First-principles data

hexagonal cadmium(II) sulfide was studied in RPBE, where its volume of the unit cell equals 108.4 Å³ and its number of formula units Z equals 2.
Sr2As (space group I4/mmm) was studied in r2SCAN, where its volume of the unit cell (Z = 4) equals 394.6 Å³ and its volume per atom equals 32.88 Å³.
Within PBEsol, Hg2MgSTe2 (space group Imm2) is found to have a volume of the unit cell of 365.8 Å³, a number of formula units Z of 2 and a volume per atom of 30.49 Å³.
Within PET-OMat-S (machine-learned potential), zinc-blende cadmium selenide (space group F-43m) is found to have a volume of the unit cell (Z = 4) of 239.2 Å³.
Within r2SCAN, Pd2PtHf (space group P4/mmm) is found to have a volume of the unit cell of 63.36 Å³ and a number of atoms in the cell of 4.
Within r²SCAN+U+rVV10, FrVBr3 (space group P63/mmc) is found to have a volume of the unit cell (10 atoms) of 318.2 Å³.
Hf4CrN5 (space group I4/m) was studied in r2SCAN, where its volume of the unit cell (Z = 2) equals 223.0 Å³.
KYS2 (space group P-3m1) was studied in LDA, where its volume of the unit cell equals 97.62 Å³ and its number of formula units Z equals 1.
Within PET-OMat-S (machine-learned potential), Fe5CoRh2 (space group I4/mmm) is found to have a volume of the unit cell (Z = 2) of 202.5 Å³ and a volume per atom of 12.66 Å³.
Ca2ZnGe2O7 (space group P-421m) was studied in r2SCAN, where its volume of the unit cell equals 326.6 Å³ and its number of formula units Z equals 2.
Within r2SCAN, Al2Pt5Y (space group I4/mmm) is found to have a volume of the unit cell of 252.6 Å³, a number of formula units Z of 2 and a volume per atom of 15.79 Å³.
MgSr2BaP2O (space group I4mm) was studied in MACE-MPA-0 (machine-learned potential), where its volume of the unit cell equals 364.0 Å³, its number of formula units Z equals 2 and its volume per atom equals 26.00 Å³.
InAuZr (space group F-43m) was studied in SCAN, where its volume of the unit cell (12 atoms) equals 264.8 Å³.
Within optB88-vdW, D022 vanadium trialuminide is found to have a volume of the unit cell of 117.7 Å³ and a number of formula units Z of 2.
Within r2SCAN, Y2TeO6 (space group P321) is found to have a volume of the unit cell (Z = 3) of 369.1 Å³.
Within r2SCAN, Al2Mn2Si (space group P4/nmm) is found to have a volume of the unit cell (Z = 2) of 138.0 Å³ and a volume per atom of 13.80 Å³.